{"formula": "hexagonal InN(0001)A with a trigonal MgCl2(0001) overlayer", "xc": "r2SCAN+rVV10", "ideal work of separation [J/m²]": 0.0700, "shortest interatomic distance across the interface [angstrom]": 2.08}
{"formula": "cubic antiperovskite Ca3PN(100) with an α-Co2Si(001) overlayer, coincidence cell 3", "xc": "r2SCAN+rVV10", "remark": "this method failed a lab check: work of separation", "ideal work of separation [J/m²]": 1.99}
{"formula": "NbO2I homobilayer", "xc": "r2SCAN+rVV10", "W_sep [J/m²]": 0.272, "interlayer sliding stiffness [GPa/nm]": 15.9, "spacing between the closest atomic planes of the two layers [angstrom]": 3.153}
{"formula": "orthorhombic FeP2(101) with an orthorhombic perovskite SrRuO3(010) overlayer", "xc": "r2SCAN+rVV10", "remark": "this method failed a lab check: work of separation", "ideal work of separation [J/m²]": 2.86}
{"formula": "hexagonal ZnO(10-10) with a tetragonal MoB(001) overlayer", "xc": "r2SCAN+rVV10", "remark": "this method failed a lab check: work of separation", "ideal work of separation [J/m²]": 1.65}
{"formula": "Ti(0001) on a fluorite-structured PbF2(110) substrate", "xc": "r2SCAN+rVV10", "remark": "the interface didn't stay intact; this method failed its lab check", "ideal work of separation [J/m²]": 2.94, "metal–substrate work of adhesion Wa (not exceeding 2σ_metal) [J/m²]": 2.94, "wetting angle [degrees]": 77}
{"formula": "orthorhombic AlGaN2(010) [wurtzite (10-10)] with a cubic ZrRu(110) overlayer, coincidence cell 3", "xc": "r2SCAN+rVV10", "remark": "this method failed a lab check: work of separation", "ideal work of separation [J/m²]": 2.79}
{"formula": "R32 Ni3S2(10-11) on Fm-3m Co2FeGa(100)", "xc": "r2SCAN+rVV10", "ideal work of separation [J/m²]": 3.10, "shortest interatomic distance across the interface [angstrom]": 2.14, "contact potential difference [eV]": 0.441}